DFT results

Crystal, Symmetry, Method, Mean Bader atomic volume of barium [Å³], Mean Bader atomic volume of palladium [Å³], Mean Bader atomic volume of zinc [Å³]
Zn9Pd2Ba, No. 141, r2SCAN, 24.7, 19.5, 15.3